Calculations on tetragonal TlSe (I4/mmm, No. 139) with r2SCAN meta-GGA yield a root-mean-square Fermi velocity of 10.34 10⁵ m/s, a plasma frequency along a of 7.21 eV, a plasma frequency along b of 7.21 eV and a plasma frequency along c of 2.88 eV.

Calculations on tetragonal Sn2HgMgP4 (I-4, No. 82) with r2SCAN+rVV10 yield a mean Bader charge (Mg) of 1.62 e, a mean Bader charge (Hg) of 0.21 e, a mean Bader charge (Sn) of 1.05 e and a mean Bader charge (P) of -0.98 e.

Calculations on tetragonal Sn3AuBa (I4mm, No. 107) with r2SCAN meta-GGA yield an electron phonon coupling lambda of 0.31, a three lowest branches share of lambda of 31 %, a superconducting temperature of 0.00 K, a superconducting temperature anisotropic of 0.00 K, a Sommerfeld coefficient with phonon enhancement of 3.5 mJ/(K² mol of formula units) and a states of both spins at Fermi level of 0.23 per eV per atom.

With r2SCAN+rVV10, we obtain for ScTe (Fm-3m) a plasma frequency of 5.19 eV, a rms Fermi velocity of 5.98 ×10⁵ m/s and a resistivity times mean free path of 11.3 ×10⁻¹⁶ Ω m².

Calculations on hexagonal Zn5Rh (P-62m, No. 189) with r2SCAN meta-GGA yield a plasma frequency of 7.01 eV, a rms Fermi velocity of 8.54 ×10⁵ m/s, a resistivity times mean free path of 8.83 ×10⁻¹⁶ Ω m², a lowest plasma frequency of 6.41 eV, a highest plasma frequency of 8.08 eV and a resistivity times mean free path along best axis of 7.08 ×10⁻¹⁶ Ω m².

Calculations on Mn2BrCl3 (C2/m) with r2SCAN+U+rVV10 yield an energy above hull of 4 meV/atom and a density of 3.41 g/cm³.

With r2SCAN meta-GGA, we obtain for tetragonal Mo4W5Nb (P4/mmm, No. 123) an interband ε2 (3 eV) of 23 and an interband ε2 (5 eV) of 26.

With r2SCAN meta-GGA, we obtain for monoclinic Mn2Ho2C3 (C2/m, No. 12) (remark: 4f moments left out) a magnetic moment of 0.00 μB per atom.